Computed values

Crystal	Symmetry	System	Functional	Result
ordered ZnS0.4Se0.2Te0.4	Cm	neutral S-site vacancy (site 1 of 2), 30-atom supercell, referenced to the pure elements	DFT (r2SCAN)	energy of formation 3.94 eV
La4RuPd	C2/c	-	DFT (r2SCAN)	ΔEf -0.43 eV/atom